DFT results

Formula	Symmetry	System	Functional	Remark	Result
Pt₃Mg₃Y₂La	#38	-	r2SCAN	-	shear modulus μ 27.2 GPa; E 73.8 GPa; Poisson's ratio ν 0.35; mass density 8.19 g/cm^3; bulk modulus under hydrostatic loading 84.7 GPa; universal anisotropy 0.26
LaAgPb	-	(11-20) film, about 7 Å thick	TM	-	vacuum work function 3.78 eV
InLaCs₂Cl₆	#14	-	r²SCAN+rVV10	-	centroid of the occupied In 5s PDOS (E_VBM = 0) -1.92 eV; In 5p orbital occupancy per atom 0.8; Cl 3p orbital occupancy per atom 5.6; centroid of the occupied Cl 3p PDOS (E_VBM = 0) -2.55 eV
hexagonal Y₂O₂S	-	Cr-on-Y substitution	r²SCAN with HSE06 band edges	-	ε(2+/+) − Ev 0.07 eV; Ec − ε(2+/+) 4.07 eV; ε(+/0) − Ev 1.50 eV; Ec − ε(+/0) 2.64 eV; ε(0/-) − Ev 1.97 eV; Ec − ε(0/-) 2.17 eV
CaN₆	#70	-	HSE06	-	theoretical direct gap Eg^dir 4.76 eV; theoretical band gap including spin-orbit coupling 4.76 eV
Sc₃GeS₂	#71	-	r²SCAN with the coupling to phonons	-	Sommerfeld coefficient γ (r2SCAN, SOC-corrected where applicable) 5.02 mJ/(mol K²)
TiHfN₂O	#107	-0.8% biaxial strain in the (110) plane	r2SCAN	-	lowest q = 0 optical phonon frequency ν_opt (minus sign if imaginary) 172.7 cm⁻¹; one-third of the trace of the high-frequency dielectric tensor 6.361; long-wavelength index of refraction (isotropic average) 2.522
CdZnTeSe	R3m	electrons	r²SCAN + spin-orbit coupling	-	thermopower at 900 K for a doping level of 1e+18 cm⁻³ -366 μV/K; thermopower at 900 K for a doping level of 1e+19 cm⁻³ -184 μV/K; thermopower at 900 K for a doping level of 1e+20 cm⁻³ -66 μV/K
Al₃FeTi₂	#194	-	r²SCAN + spin-orbit coupling	-	MAE density -0.47 MJ/m³; magnetocrystalline anisotropy energy -0.26 meV per magnetic atom
SrTiB₂O₆(011̄2) slab	#148	top layer a half-occupied layer of O, then B, O, a half-occupied layer of O and SrTi, from the bulk band edges	HSE06	-	CBM depth below vacuum 3.55 eV
Ga₂CuNiLa	#129	-	r2SCAN	-	width of the hyperbolic frequency range 0.00 eV; mean imaginary dielectric constant ε₂ due to interband transitions at wavelengths of 800 to 2500 nm 37
SmAg(C₂O₄)(SO₄)·2H₂O	#14	-	r²SCAN+rVV10	-	effective electron mass at 2° to the ab-plane normal 1.8 mₑ; effective mass mn* for electrons 2° away from the a axis 11 mₑ
Al₃AuCu₂Zr₃	#189	-	r2SCAN	-	principal EFG component Vzz at the Zr site -8.66 ×10²¹ V/m²; EFG asymmetry parameter η at the Zr site 0.57; Zr quadrupolar coupling constant CQ (absolute value) 36.9 MHz; maximum zirconium nuclear quadrupole resonance (NQR) frequency 10.5 MHz; principal EFG component Vzz at the Cu site -3.66 ×10²¹ V/m²; EFG asymmetry parameter η at the Cu site 0.00
NaPO₃	#2	at 300 K	r2SCAN	-	κ-weighted median phonon speed 2.7 km s⁻¹
MgCu2-type ScNi₂(110)/orthorhombic KAs(001) stack	-	-	r²SCAN+rVV10 with HSE06 band edges	this method failed a lab check: a barrier's change between two metals on one substrate	electron barrier height 0.89 eV; hole barrier height 0.46 eV
AuPd₆Ge	#123	-	r2SCAN	-	absorption cross section per unit volume of a small sphere in water from 400 to 700 nm 17 μm²/μm³; absorption cross section per unit volume of a small sphere in water from 700 to 1350 nm 4.6 μm²/μm³
SnAgY(101̄0) slab	#186	top layer AgSn, then 2 Y	r2SCAN	-	direction-averaged surface stress (tensile positive) 1.2 N/m
MgCa₃Se₄(110) slab	#123	-	r²SCAN+rVV10	-	surface ionization potential (IP) 5.06 eV
Pd₂YLa	#38	-	r2SCAN	-	absorption cross section per unit volume of a small sphere in water from 400 to 700 nm 20 μm²/μm³; absorption cross section per unit volume of a small sphere in water from 700 to 1350 nm 8.1 μm²/μm³
Co₈NbSc₃	#160	-	r²SCAN + spin-orbit coupling	-	μ_orb of Nb (spins ∥ c) -0.012 μ_B; orbital magnetic moment of niobium with spins along the a axis -0.015 μ_B
AlZn₄Sc	#216	-	OFR2	-	formation energy from the elements -0.12 eV/atom
Cu(111) on LiTaO3(10−10) (lithium niobate structure)	-	-	r²SCAN+rVV10	this method failed a lab check: a work of adhesion's change between two substrates	work of separation W_sep 1.01 J/m^2; work of adhesion (capped at twice the metal surface energy) 1.01 J/m^2; angle of contact 117 °
Sn₂Sr₅P₆	#55	p-type carriers	HSE06 + spin-orbit coupling	-	thermopower at room temperature for a doping level of 1e+18 cm⁻³ 557 μV/K; thermopower at room temperature for a doping level of 1e+19 cm⁻³ 359 μV/K; thermopower at room temperature for a doping level of 1e+20 cm⁻³ 164 μV/K; thermopower at room temperature for a doping level of 1e+21 cm⁻³ 21 μV/K
Rh₃Cr	#221	As-on-Rh substitution, 1 in 24	r2SCAN	doubtful	density of states N(E) averaged over approximately EF ± 0.4 eV 0.957 states/eV per atom; spin polarisation of the electronic states near the Fermi level 28.60 %; maximum site-projected spin moment 2.853 μ_B